crystal	symmetry	system	theory	result
N2 Sc1 Zr1	Pmmn, No. 59	2/2 superlattice	r2SCAN	density of states within about 0.4 eV of the Fermi level 0.215 states/eV per atom; shear modulus (Hill average) 178.3 GPa; Young's modulus (Hill average) 428.1 GPa; Poisson's ratio (Hill average) 0.200; longitudinal speed of sound in a polycrystal 9.038 km/s; transverse speed of sound in a polycrystal 5.532 km/s
PdNi5	C2/m	Co substituting for Ni (next to 9 Ni and 3 Pd), 1 in 30	r2SCAN	density of states within about 0.4 eV of the Fermi level 1.108 states/eV per atom; spin polarisation near the Fermi level -74.60 %; net spin moment of the cell 25.41 μB; largest spin moment on one atom 2.050 μB